Computed values

DFT-HSE06 predicts that a Si dopant on a Ga site in AgCuGa₂Se₄ (I-4) (Wyckoff site 2b, x = 0, y = 0, z = 0.5) has a transition level above valence band (+1/0) of 1.30 eV and a transition level below conduction band (+1/0) of 0.01 eV.

r²SCAN with HSE06 band edges gives N on O's site in Hf3ZrO8 (P-1) (site 2i at 0.05 0.48 0.62) (remark: further charges may be stable) a transition level above valence band (0/-1) of 1.49 eV and a transition level below conduction band (0/-1) of 4.02 eV.

r²SCAN with HSE06 band edges predicts that a Mg dopant on a Cu site in wurtzite-kesterite Cu₂ZnSiS₄ (site 2a: 0 0.15 0) (remark: further charges may be stable) has a transition level above valence band (+1/-1) of 2.59 eV and a transition level below conduction band (+1/-1) of 0.46 eV.

r²SCAN with HSE06 band edges gives an Al vacancy defect in Ca₂Al₂O₅ (Fmmm) (Wyckoff site 8g, x = 0.32, y = 0, z = 0) a transition level above valence band (-2/-3) of 2.02 eV and a transition level below conduction band (-2/-3) of 3.14 eV.

r²SCAN with HSE06 band edges predicts that a Cu interstitial defect in ReO3-type ScF₃ has a transition level above valence band (+2/+1) of 3.79 eV, a transition level below conduction band (+2/+1) of 5.01 eV, a transition level above valence band (+1/-1) of 7.03 eV and a transition level below conduction band (+1/-1) of 1.77 eV.

DFT-HSE06 gives a Sb dopant on a Te site in SnTe₃O₈ (Ia-3) a transition level above valence band (+1/0) of 1.33 eV, a transition level below conduction band (+1/0) of 3.32 eV, a transition level above valence band (0/-1) of 1.53 eV and a transition level below conduction band (0/-1) of 3.12 eV.

r²SCAN with HSE06 band edges gives a C dopant on an O site in In₂TeO₆ (P321) (Wyckoff site 6g, x = 0.09, y = 0.21, z = 0.22) (remark: further charges may be stable) a transition level above valence band (+4/+3) of 2.47 eV, a transition level below conduction band (+4/+3) of 0.62 eV, a transition level above valence band (+3/+2) of 2.50 eV, a transition level below conduction band (+3/+2) of 0.59 eV, a transition level above valence band (+2/0) of 2.76 eV and a transition level below conduction band (+2/0) of 0.33 eV.

r²SCAN with HSE06 band edges predicts that an O dopant on a N site in orthorhombic antiperovskite Ca₃AsN (remark: further charges may be stable) has a transition level above valence band (+1/0) of 1.69 eV and a transition level below conduction band (+1/0) of 0.01 eV.

DFT-HSE06 predicts that a complex of an O vacancy defect and an Al dopant on a Hf site in monoclinic HfO₂ (P2₁/c) has a transition level above valence band (-1/-2) of 5.60 eV and a transition level below conduction band (-1/-2) of 0.09 eV.

DFT-HSE06 predicts that a complex of an O vacancy defect and a F dopant on an O site in α-Al₂O₃ (remark: F_O–v_O(-2) has rearranged away from the named sites) has a transition level above valence band (-1/-2) of 7.94 eV and a transition level below conduction band (-1/-2) of 0.17 eV.

r²SCAN with HSE06 band edges predicts that interstitial Co in ZrO2 (P42/nmc) (remark: further charges may be stable) has a transition level above valence band (+1/0) of 4.91 eV, a transition level below conduction band (+1/0) of 0.80 eV, a transition level above valence band (0/-1) of 5.17 eV and a transition level below conduction band (0/-1) of 0.54 eV.

r²SCAN with HSE06 band edges gives N on the Al site in AlN (P4₂/mnm) a transition level above valence band (-1/-2) of 3.11 eV, a transition level below conduction band (-1/-2) of 2.09 eV, a transition level above valence band (-2/-3) of 4.14 eV, a transition level below conduction band (-2/-3) of 1.06 eV, a transition level above valence band (-3/-4) of 4.32 eV and a transition level below conduction band (-3/-4) of 0.88 eV.